Calculated properties

With r2SCAN, we obtain for Sn6S2OTe3 [C2/m] an average of the 6 shortest interatomic distances from the O site of 2.666 angstrom.